Simulation summary

rhombohedral Ni3S2 was studied in revPBE, where its cell volume (hexagonal axes) equals 206.8 Å³ and its number of formula units Z equals 3.

Within PBEsol, LaLuNiCu intermetallic (space group Amm2, orthorhombic) is found to have a unit cell volume of 165.2 Å³ and a number of atoms in the cell of 8.

Ca4MgIn intermetallic (space group C2/m, monoclinic) was studied in r2SCAN, where its unit cell volume equals 408.2 Å³ and its number of formula units Z equals 2.

Within HSEsol, FeGe3Lu8O20 (space group P1, triclinic) is found to have a unit-cell volume (32 atoms) of 420.5 Å³ and a volume per atom of 13.14 Å³.

LiCdPuO5 (lithium cadmium plutonium oxide) (space group C2/c, monoclinic) was studied in r2SCAN+U, where its cell volume V (32 atoms) equals 452.8 Å³.

Within PBE+D3(BJ), TlIn2P3 (thallium indium phosphide) (space group P3m1, trigonal) is found to have a cell volume of 158.8 Å³ and a number of atoms in the cell of 6.

Within PBEsol, AgH2NaO2 (space group P2_12_12, orthorhombic) is found to have a conventional cell volume (Z = 2) of 127.8 Å³ and a volume per atom of 10.65 Å³.

Within r2SCAN, FrPdO2 (francium palladium oxide) (space group Cmcm, orthorhombic) is found to have a cell volume V of 404.4 Å³ and a number of formula units Z of 4.

La2SnO5 (lanthanum tin oxide) (space group Pnma, orthorhombic) was studied in r2SCAN, where its cell volume (Z = 4) equals 495.0 Å³.

RuCo2 (space group Immm) was studied in MACE-MPA-0 (machine-learned potential), where its cell volume equals 71.92 Å³ and its number of atoms in the cell equals 6.

Within MACE-MPA-0+D3(BJ) (machine-learned potential), Hf2SO (space group P-6m2) is found to have a unit cell volume (Z = 1) of 55.67 Å³.

Within PET-OMat-S (machine-learned potential), fluorite-type PtAl2 (space group Fm-3m) is found to have a unit-cell volume (Z = 4) of 211.5 Å³.

LiYPt2 intermetallic (space group Fm-3m, cubic) was studied in r2SCAN, where its unit cell volume equals 285.9 Å³, its number of atoms in the cell equals 16 and its volume per atom equals 17.87 Å³.

In2AlSb3 (space group Imm2) was studied in PBE, where its volume of the unit cell equals 414.0 Å³ and its number of atoms in the cell equals 12.

CsTa3O6(SeO3)2 (space group P-3m1) was studied in optB88-vdW, where its unit cell volume equals 283.0 Å³, its number of formula units Z equals 1 and its volume per atom equals 15.72 Å³.

AgSbSeTe (space group P3m1, trigonal) was studied in PBE, where its unit cell volume (4 atoms) equals 107.7 Å³.